{"formula": "triclinic Cs2Ge2ICl2Br3", "sg": "P1", "xc": "DFT (LDA)", "conventional cell volume [Å³]": 314.3, "number of formula units Z": 1}
{"formula": "CsMnFe2Br8", "sg": "Cm", "xc": "r²SCAN+U+rVV10", "unit cell volume [Å³]": 786.0, "number of atoms in the cell": 24, "volume per atom [Å³]": 32.75}
{"formula": "orthorhombic Hf2ZrTiO8", "sg": "Pmm2", "xc": "PET-OMAD-S+D3(BJ) (machine-learned potential)", "conventional cell volume (12 atoms) [Å³]": 125.6}
{"formula": "tetragonal Ca2ZrTiO6", "sg": "P4mm", "xc": "SevenNet-0 (machine-learned potential)", "remark": "doubtful: it relaxed to a cell whose proportions differ from the given one's by over 8%", "volume of the conventional unit cell (10 atoms) [Å³]": 141.8}